crystal; symmetry; system; functional; result
KNa7Pb2O7; P21/c; -; r2SCAN; "theoretical minimum direct band gap 1.11 eV; theoretical electronic band gap E_g with SOC included 1.10 eV"
BT2 (BaTi₂O₅); Pnma, no. 62; -; PBEsol; hole effective mass (harmonic mean over directions) 9.218 m₀
TaMo₅; C2/m, no. 12; (0 0 1) slab, terminated by Mo over Mo, Mo, Mo and Ta and, on the other side, terminated by Mo over Ta; r2SCAN; "average surface energy 3.42 J m⁻²; average isotropic surface stress (positive = tensile) 3.0 N/m"
TlCu₄TeSe₂; P4/mmm, no. 123; -; linear response in r2SCAN; EPC constant λ calculated with r2SCAN 0.16